| crystal | space group | theory | remark | total magnetic moment [μB per formula unit] |
|---|---|---|---|---|
| AlMnLiF₆ | No. 150 | r2SCAN | - | 5.00 |
| Pd₃Ta₂S₈ | No. 55 | r2SCAN+rVV10 | - | 0.00 |
| VTaGe₂ | No. 65 | r2SCAN | the magnetic order is undecided | 0.01 |
| In₂NaKTe₄ | No. 97 | PBEsol | - | 0.00 |
| Fe₂CrCSn | No. 123 | PBEsol | another spin order may be lower | 3.01 |
| KNbS3 | Cmc21 | r2SCAN | - | 0.00 |
| CoZn | Pmmn | PBEsol | another spin order may be lower | 1.24 |
| Sr2AlO3F | P4/nmm | r2SCAN | - | 0.00 |
| Al₂CuCa₂Si₃ | No. 156 | PBEsol | - | 0.00 |
| Ni₅Sb | No. 189 | r2SCAN | the magnetic order is undecided | 0.00 |
| GaZr₃N | No. 63 | r2SCAN+rVV10 | - | 0.00 |
| FeHf₂Ge | No. 63 | r2SCAN | another spin order may be lower | 0.72 |